Computed values

Q: What does r²SCAN give for Sc4C2As (Cmcm)?
A: The formation energy per atom is -0.94 eV/atom.

Task: estimate the r²SCAN result for PdNi (P4/mmm).
Answer: formation energy per atom 0.03 eV/atom

Q: What does HSE give for BiSn2Ag6Au3 (P3m1)?
A: The formation energy per atom is 0.02 eV/atom.

Task: estimate the r2SCAN+U result for TaFe3Ra3Si2O14 (P321).
Answer: formation energy per atom -2.77 eV/atom

Q: What does r²SCAN give for MnFe2Ge (F-43m)?
A: The formation energy per atom is -0.04 eV/atom.

Task: estimate the r2SCAN+rVV10 result for BeSiSb2 (I-42d).
Answer: formation energy per atom 0.04 eV/atom

Q: What does r²SCAN give for La6CoIn2 (P-62m)?
A: The formation energy per atom is -0.30 eV/atom.

Q: What does r2SCAN+rVV10 give for MnTlCs2Cl6 (Fm-3m)?
A: The formation energy per atom is -1.82 eV/atom.

Task: estimate the GGA-PBE result for cubic Laves phase Al2Gd.
Answer: formation energy per atom -0.53 eV/atom

Q: What does GGA-PBEsol give for Al4MgY (F-43m)?
A: The formation energy per atom is -0.25 eV/atom.

Q: What does r²SCAN give for V5B2HS (I4/mcm)?
A: The formation energy per atom is -0.77 eV/atom.

Q: What does r2SCAN+rVV10 give for Au3NiLa3 (R3) (without spin polarization)?
A: The formation energy per atom is -0.71 eV/atom.

Task: estimate the r²SCAN result for Eu2ZnO2BrCl (I4mm).
Answer: formation energy per atom -2.42 eV/atom

Q: What does r²SCAN give for Au6HfMg5 (Immm)?
A: The formation energy per atom is -0.59 eV/atom.

Task: estimate the PET-OMAD-S (machine-learned potential) result for Si3C4 (C2/m).
Answer: formation energy per atom 0.13 eV/atom

Task: estimate the r²SCAN result for MoCuO4-III.
Answer: formation energy per atom -1.66 eV/atom
In experiments on MoCuO4 (P-1), the formation enthalpy is -226.6 kcal/mol, or -1.638 eV/atom.

Q: What does r2SCAN+rVV10 give for Sc4GeTe4 (C2/m)?
A: The formation energy per atom is -1.34 eV/atom.

Q: What does r2SCAN+rVV10 give for Co2B2O3Se3 (P1)?
A: The formation energy per atom is -1.39 eV/atom.

Task: estimate the r2SCAN+rVV10 result for AcRbSe2 (R-3m).
Answer: formation energy per atom -2.09 eV/atom

Q: What does rev-vdW-DF2 give for PdRuZr4 (P4/mmm) (remark: doubtful: it includes the strain energy of another functional's geometry)?
A: The formation energy per atom is -0.46 eV/atom.

Task: estimate the r²SCAN result for InPt2RhY3Ge2 (Amm2).
Answer: formation energy per atom -1.09 eV/atom

Task: estimate the r²SCAN result for Ca2PtGa7 (P-4m2).
Answer: formation energy per atom -0.55 eV/atom

Task: estimate the r2SCAN+rVV10 result for PbCs2I4 (C2/m).
Answer: formation energy per atom -1.35 eV/atom

Task: estimate the r²SCAN result for Ni6Pt5Ga (Immm).
Answer: formation energy per atom -0.19 eV/atom

Q: What does r2SCAN+U give for FeVO3 (P21/c)?
A: The formation energy per atom is -2.08 eV/atom.

Task: estimate the r²SCAN result for Al2Ag5La (Immm).
Answer: formation energy per atom -0.18 eV/atom

Task: estimate the AM05 result for AlFeCu2 (Fm-3m) (remark: not the ground state).
Answer: formation energy per atom -0.03 eV/atom

Task: estimate the r2SCAN+U result for Ti3Cu3Li5GeO12 (P-1).
Answer: formation energy per atom -2.36 eV/atom

Task: estimate the GGA-PBEsol result for AlRbSe2 (R-3m).
Answer: formation energy per atom -0.99 eV/atom

Task: estimate the r²SCAN result for HgRa3Ge2O8 (P-3m1).
Answer: formation energy per atom -2.19 eV/atom

Task: estimate the r²SCAN result for FeRe3Hf2 (R-3m) (remark: doubtful: it includes the strain energy of another functional's geometry).
Answer: formation energy per atom -0.40 eV/atom

Task: estimate the r2SCAN+rVV10 result for TiTl2I2Cl4 (I4/mmm).
Answer: formation energy per atom -1.37 eV/atom